Sr$_{2}$Ba$_{2}$O$_{3}$ (space group Cmm2, orthorhombic) was studied in HSE06, where its unit-cell volume equals 404.4 Å³ and its number of atoms in the cell equals 14. Within PBEsol, Au$_{4}$MnZr (space group C2/m, monoclinic) is found to have a cell volume V of 207.3 Å³ and a number of atoms in the cell of 12. RhPS (space group P2$_{1}$3, cubic) was studied in HSE06, where its conventional cell volume equals 177.5 Å³, its number of formula units Z equals 4 and its volume per atom equals 14.79 Å³. AuZr$_{4}$C$_{2}$S (space group P-6m2, hexagonal) was studied in r2SCAN, where its unit cell volume equals 130.4 Å³, its number of formula units Z equals 1 and its volume per atom equals 16.30 Å³. AlScO$_{3}$ (space group R3c, rhombohedral) was studied in HSE06, where its unit cell volume (hexagonal axes) equals 293.4 Å³ and its number of atoms in the cell equals 30. Ra2SrBi2 (space group P-3m1) was studied in r2SCAN+rVV10, where its unit cell volume equals 234.8 Å³ and its number of formula units Z equals 1. Cr3NbN4 (space group P4/mmm) was studied in revPBE, where its unit-cell volume (Z = 1) equals 78.01 Å³. Within PBEsol, C$_{3}$Si$_{7}$ (space group Cm, monoclinic) is found to have a unit cell volume (Z = 2) of 268.9 Å³ and a volume per atom of 13.45 Å³. CoN (space group F-43m, cubic) was studied in LDA, where its volume of the conventional unit cell (8 atoms) equals 72.68 Å³. Mg$_{2}$N$_{2}$S (space group C2/m, monoclinic) was studied in r2SCAN, where its volume of the conventional unit cell (Z = 2) equals 134.1 Å³ and its volume per atom equals 13.41 Å³. Within r2SCAN, LiF is found to have a unit cell volume (Z = 4) of 64.63 Å³. CaSr$_{2}$O$_{3}$ (space group P-3m1, trigonal) was studied in rigid-ion Morse (force field), where its unit-cell volume equals 94.70 Å³ and its number of formula units Z equals 1. V$_{3}$TaMo$_{2}$C$_{4}$ (space group P-3m1, trigonal) was studied in HSE06, where its unit-cell volume (10 atoms) equals 112.4 Å³ and its volume per atom equals 11.24 Å³. Zn$_{5}$S$_{4}$Te (space group I-4m2, tetragonal) was studied in LDA, where its unit cell volume (20 atoms) equals 401.9 Å³. Within HSE06, ZnPdPtHf (space group I-4m2, tetragonal) is found to have a unit cell volume (Z = 2) of 127.4 Å³. Ge3Si (space group P-4m2) was studied in LDA, where its unit cell volume (4 atoms) equals 86.39 Å³ and its volume per atom equals 21.60 Å³. GdHBr$_{2}$ (space group P6$_{3}$/mmc, hexagonal) was studied in r2SCAN+D3(BJ), where its unit-cell volume equals 181.0 Å³ and its number of formula units Z equals 2. tetragonal scheelite VBiO$_{4}$ (space group I4$_{1}$/a, tetragonal) was studied in PET-MAD-S 1.6 (machine-learned potential), where its volume of the unit cell equals 304.4 Å³ and its number of formula units Z equals 4. In$_{2}$BAsSb$_{2}$ (space group P3m1, trigonal) was studied in PET-OMat-S (machine-learned potential), where its volume of the unit cell equals 166.9 Å³, its number of atoms in the cell equals 6 and its volume per atom equals 27.81 Å³. Within TM, CuLaO$_{2}$ (space group P6$_{3}$/mmc, hexagonal) is found to have a cell volume V (8 atoms) of 144.1 Å³. Sr4BaO5 (space group I4/m) was studied in B1WC, where its unit cell volume equals 350.5 Å³ and its number of formula units Z equals 2. rock-salt CeTe was studied in r2SCAN+rVV10, where its unit cell volume (Z = 4) equals 263.0 Å³. In$_{2}$Li$_{3}$ (space group R-3m, rhombohedral) was studied in PET-MAD-S 1.6 (machine-learned potential), where its unit cell volume (hexagonal axes, Z = 3) equals 284.0 Å³ and its volume per atom equals 18.93 Å³. Within r2SCAN+rVV10, PuI3 (space group Cmcm) is found to have a conventional cell volume of 599.2 Å³ and a number of formula units Z of 4.